DFT results

compound; space group; theory; mean-field ordering temperature [K]; paramagnetic Curie temperature θ_p [K]; bandwidth of spin-wave excitations [meV]; fastest spin-wave speed [km s⁻¹]
Tl2ReBr6; Fm-3m; r2SCAN+rVV10; 47; -142; 16; 13